Calculated properties

With r2SCAN+rVV10 shifted to the HSE06 gap, we obtain for Cs3Ca2H7 [Cmmm] a n_∞ of 1.76, an electronic contribution to the dielectric constant of 3.09, a refractive index at a wavelength of 589 nm of 1.81, a zero-frequency electronic birefringence Δn(0) of 0.007, a birefringence at 589 nm of 0.011 and a constringence of 21.